With r2SCAN, we obtain for B8O [Cm, #8] (at 600 K) a cubic forces at classical thermal displacements percent of harmonic of 16, a four phonon percent of heat carrying phonons scattering of 3 and a tunnelling percent of conductivity of 2.
With r2SCAN, we obtain for MgZrPt2Bi2 [I-42d, #122] (at 600 K) a cubic forces at classical thermal displacements percent of harmonic of 23, a four phonon percent of heat carrying phonons scattering of 13 and a tunnelling percent of conductivity of 6.
Calculations on Bi4SnTe7 [P-3m1, #164] (at 300 K) with r2SCAN+rVV10 yield a cubic forces at classical thermal displacements percent of harmonic of 22, a four phonon percent of heat carrying phonons scattering of 8 and a tunnelling percent of conductivity of 14.
With r2SCAN+rVV10, we obtain for P2S7 [P-1, #2] (at 300 K) a cubic forces at classical thermal displacements percent of harmonic of 16, a four phonon percent of heat carrying phonons scattering of 12 and a tunnelling percent of conductivity of 10.